r2SCAN meta-GGA run on Sc5Mg6Zr (Cmmm) finished: electrons per atom (filled shells, Sc 3d) = 2.1, band centre from the Fermi level (filled shells, Sc 3d) = -0.94 eV, electrons per atom (filled shells, Zr 4d) = 3.6, band centre from the Fermi level (filled shells, Zr 4d) = -1.11 eV
r2SCAN+rVV10 shifted to the HSE06 gap run on TlSeS2 (P1) finished: calculated onset above band gap = 0.63 eV, onset of direct absorption at 10 per μm = 2.08 eV, direct absorption at 589 nm = 11 per μm, efficiency of an ideal solar cell 0.5 μm thick by direct absorption = 15.6 %
r2SCAN + spin-orbit coupling run on MgNiRh2B (P4/mmm) finished: orbital moments (spins along c, Ni) = 0.037 μB
r2SCAN meta-GGA run on Ra2OsO5(OH) (Cm) finished: magnetic moment = 0.00 μB per atom
GGA-PBEsol run on magnesium aluminate spinel finished: electron effective mass = 0.37 electron masses
r2SCAN meta-GGA run on hexagonal-diamond germanium finished: nearest neighbours (Ge–Ge) = 2.45 Å
r2SCAN meta-GGA run on CaLaZn4 (Imm2) finished: bulk modulus = 50 GPa
r2SCAN meta-GGA run on MnGa (I4_1/amd) finished: absorption of a small sphere in water (400 to 700 nm) = 17 μm²/μm³, absorption of a small sphere in water (700 to 1350 nm) = 5.4 μm²/μm³